Computed values

* Cu2InGaTe4 in I-4: DFT-r2SCAN volume of the unit cell (16 atoms) 461.1 Å³, volume per atom 28.82 Å³
* Gd2AgZn in P4/mmm: SevenNet-l3i5 (machine-learned potential) cell volume V 97.30 Å³, number of atoms in the cell 4
* In7N2P5 in I-4m2: SG4 unit cell volume (28 atoms) 617.4 Å³
* CdSb2O6 in P-31m: DFT-r2SCAN cell volume V 115.6 Å³, number of atoms in the cell 9
* ZrCuB in Pmmm: DFT-r2SCAN unit cell volume (12 atoms) 153.6 Å³, volume per atom 12.80 Å³
* MoCd8Zn7Si16P32 in I-4: DFT-r2SCAN unit cell volume 2572 Å³, number of atoms in the cell 128
* PdCoB2 in I-4m2: DFT-PBE unit cell volume (16 atoms) 146.8 Å³
* SnGe in F-43m: DFT-PBE conventional cell volume 244.6 Å³, number of atoms in the cell 8
* Ge11Si3 in Cm: GFN1-xTB (tight binding) cell volume (Z = 2) 667.3 Å³
* Hf2CoCuGe2 in P3m1: HISS+SOC unit-cell volume (Z = 1) 92.76 Å³
* La2Rh3PtAs4 in P-4m2: DFT-r2SCAN cell volume V 188.6 Å³, number of formula units Z 1, volume per atom 18.86 Å³
* ZrTaC2 in P4/nmm: DFT-r2SCAN unit-cell volume 96.08 Å³, number of formula units Z 2, volume per atom 12.01 Å³
* In3Ga2N3As2 in Imm2: PET-OMat-S (machine-learned potential) volume of the unit cell 372.2 Å³, number of formula units Z 2, volume per atom 18.61 Å³
* ZrVMoSi6 in P2: MACE-MPA-0 (machine-learned potential) volume of the conventional unit cell (9 atoms) 128.0 Å³, volume per atom 14.22 Å³
* W3Nb3Pt2 in Pmm2: PET-OMat-S (machine-learned potential) unit-cell volume 134.0 Å³, number of atoms in the cell 8
* Li2Sn5 in P4/mbm: vdW-DF-cx volume of the unit cell 333.2 Å³, number of atoms in the cell 14